According to r2SCAN, Zn₃In₂O₆ (R3m, No. 160) has a frequency of the lowest Γ-point optical mode (negative values denote imaginary frequencies) of 54.05 1/cm.
According to PET-MAD-S 1.6 (machine-learned potential), TiAs (P4/nmm) (remark: doubtful) has a frequency of the lowest Γ-point optical mode (negative values denote imaginary frequencies) of 29.24 1/cm.